tetragonal Rb2LiAgPo2 (P-4m2, #115); HSE06; calculated E_gap 1.33 eV
cubic SrCl2; PBE; calculated E_gap 5.45 eV; vs expt.: band gap = 7.5 eV